Simulation summary

When LaOF (P4_2/mmc) is calculated with HSE06, the unit-cell volume is 94.26 Å³ and the number of formula units Z is 2.

We ran r2SCAN on LiSc(SO4)2 (P4_2/m) and found that its cell volume is 338.9 Å³ and its number of atoms in the cell is 24.

When CsKBrI (P4mm) is calculated with PET-OMAD-S (machine-learned potential), the volume of the conventional unit cell is 184.7 Å³ and the number of formula units Z is 1.

When NaGaOS (Pmc21) is calculated with r2SCAN, the unit cell volume (Z = 2) is 145.8 Å³.